{"compound": "bismuthinite (Bi2S3)", "system": "mobile electrons", "method": "r2SCAN + SOC", "remark": "The undoped crystal's own electrons and holes change the coefficient by 10 μV/K or more up to 10¹⁸ per cm³ at 900 K, and the second set's often at heavier doping and lower temperature too. Those values hang on the gap, and on giving electrons and holes the same relaxation time. r2SCAN usually makes a gap too narrow", "largest ratio of power factor to scattering time at room temperature [×10¹⁰ W/(m K² s)]": 4.9, "largest ratio of power factor to scattering time at 600 K [×10¹⁰ W/(m K² s)]": 10, "largest ratio of power factor to scattering time at 900 K [×10¹⁰ W/(m K² s)]": 15}
{"compound": "SnSi7", "space_group": "P3m1, no. 156", "method": "PBEsol", "remark": "doubtful", "phonon thermal conductivity along the c-axis at room temperature [W/m·K]": 13.69}
{"compound": "SrCuO6I", "space_group": "P312", "system": "-0.75% uniaxial strain along [1-100]", "method": "PBEsol+DMFT", "largest local d moment surviving at long times in the paramagnet [μB]": 1.563, "max. instantaneous d moment [μB]": 1.656}
{"compound": "PtSeO4", "space_group": "Cmcm, no. 63", "system": "under an applied pressure of 2.5 GPa", "method": "HSE06", "computed direct band gap [eV]": 1.736, "hole effective mass mh* harmonically averaged over directions [m0]": 3.150}
{"compound": "CsBa2O6At", "space_group": "R-3", "method": "LAK", "electron band mass [m0]": 0.76}
{"compound": "YPd4Zn2Al", "space_group": "R-3m", "method": "r2SCAN", "dip position in the reflection spectrum [nm]": 400, "reflectivity at the dip [%]": 35}
{"compound": "KTl2GaCl6", "space_group": "P-3m1", "method": "r2SCAN+rVV10 shifted to the HSE06 gap", "RI (long-wavelength limit)": 1.77, "optical dielectric constant": 3.15, "RI at 589 nm": 1.81, "static electronic birefringence": 0.024, "Δn(589 nm)": 0.029, "Abbe number Vd": 31}
{"compound": "SrAlSiN3", "space_group": "P21", "method": "r2SCAN", "ΔHf [eV per atom]": -1.47}
{"compound": "AmCl3", "space_group": "P63/m, no. 176", "method": "r2SCAN", "ΔHf [eV per atom]": -2.32, "measured": "formation enthalpy -977.8 kJ/mol (298.15 K)"}
{"compound": "Rb2PtC4N4", "space_group": "Imma, no. 74", "method": "r2SCAN", "strongest infrared line wavenumber [cm-1]": 2173, "highest infrared intensity among the vibrational modes [km/mol]": 421, "summed IR intensity ΣI_IR [km/mol]": 1264, "highest infrared-active longitudinal optical mode frequency [cm-1]": 2182}
{"compound": "Pt2YSrP2", "space_group": "P-3m1, no. 164", "method": "r2SCAN", "Y 4d orbital occupancy per atom": 1.9, "Y 4d-band center vs. EF (occupied states) [eV]": -3.27, "Pt 5d orbital occupancy per atom": 9.1, "Pt 5d-band center vs. EF (occupied states) [eV]": -3.71, "P 3p orbital occupancy per atom": 4.0, "P 3p-band center vs. EF (occupied states) [eV]": -3.73}
{"compound": "orthorhombic ZnSiN2", "space_group": "Pna21", "system": "C on N's site, site 4a at 0.11 0.15 0.41", "method": "HSE06", "ZPL energy for electron capture by the 0 charge state [eV]": 3.15, "E_rel (e⁻ capture at q = 0) [eV]": 0.69, "average vibrational quantum for electron capture by a centre of charge 0 [meV]": 77, "Huang–Rhys factor (lower bound) for electron capture in the 0 charge state": 9.0, "classical barrier for nonradiative electron capture in the 0 charge state [eV]": 2.17, "PL peak position for radiative electron capture by the 0 charge state [eV]": 2.45}
{"compound": "Zn6STe5", "space_group": "C222, no. 21", "method": "PET-OMAD-S (machine-learned potential)", "ΔHf [eV per atom]": -0.45}
{"compound": "GeP7", "space_group": "P21/c, no. 14", "method": "r2SCAN + SOC", "remark": "The undoped crystal's own electrons and holes change the coefficient by 10 μV/K or more up to 10¹⁹ per cm³ at 900 K, and the second set's often at heavier doping and lower temperature too. Those values hang on the gap, and on giving electrons and holes the same relaxation time. r2SCAN usually makes a gap too narrow. HSE06 gives these bands a gap of 1.12 eV", "intrinsic electrical conductivity divided by the relaxation time at 600 K [×10¹⁸ per Ω m s]": 0.0043, "intrinsic electrical conductivity divided by the relaxation time at 900 K [×10¹⁸ per Ω m s]": 0.090}
{"compound": "CuGaW2O6", "space_group": "R3", "system": "-0.8% biaxial strain in the (0001) plane", "method": "r2SCAN", "lowest zone-centre optic mode frequency (negative when imaginary) [cm-1]": -213.5}
{"compound": "NiGaGe", "space_group": "F-43m", "method": "r2SCAN", "minimum over directions of the phonon-limited resistivity ρ at room temperature (r2SCAN, with SOC correction if any) [μΩ·cm]": 9.58}
{"compound": "AgSbCl6", "space_group": "C2/m, no. 12", "method": "r2SCAN+rVV10", "electron effective mass me* at 12° from c [m0]": 1.0, "me* along b [m0]": 2.3, "me* (12° from a*) [m0]": 3.4}
{"compound": "Mn3Si2Te6", "space_group": "P-31c, no. 163", "method": "r2SCAN+rVV10 and HSE06", "optical dielectric constant": 9.53, "ionic dielectric constant ε_ion": 5.65, "refractive index n": 3.09, "refractive index anisotropy (Δn)": 0.323, "sub-bandgap reflectance": 0.261, "electronic polarizability αe [Å³ per formula unit]": 53.1}
{"compound": "Sr2Ba2AsSe2I", "space_group": "P2/m, no. 10", "method": "WC", "remark": "doubtful: it includes the strain energy of another functional's geometry", "formation energy referenced to the P2/m phases of Ba4AsSe2I and Sr4AsSe2I [meV/atom]": 23.63}
{"compound": "C5NCl5", "space_group": "Pc, no. 7", "method": "r2SCAN+rVV10", "energy above the convex hull [meV/atom]": 77, "cohesive energy per atom [eV per atom]": 4.65, "mass density [g/cc]": 2.12}
{"compound": "LiPb2B5O10", "space_group": "P21/m", "method": "r2SCAN", "bulk modulus B0 [GPa]": 59}
{"compound": "RuO2 (101)/Pt (001) interface", "method": "r2SCAN+rVV10", "work of interfacial separation per unit area [J/m2]": 2.37, "work of adhesion (capped at twice the metal surface energy) [J/m2]": 2.37, "contact angle θ [°]": 93, "interface spacing [Å]": 1.68}
{"compound": "D022 Pt3V", "space_group": "I4/mmm, no. 139", "method": "r2SCAN+D3(BJ)", "N(E) within ~0.2 eV of EF [states/eV per atom]": 0.747, "⟨vF⟩ [10⁵ m/s]": 4.043, "near-EF spin polarization [%]": 41.24, "largest local magnetic moment (spin contribution) [μB]": 1.274, "measured": "Pt3V (phase not stated): ordered moment 1 μB (for V, 1.7 K, atomically ordered)"}
{"compound": "Sn2Ca5As6", "space_group": "Pbam, no. 55", "system": "calcium diffusing interstitially, ion charge: 2, path: the easiest", "method": "r2SCAN+rVV10 on a learned potential's paths", "migration barrier [eV]": 0.76}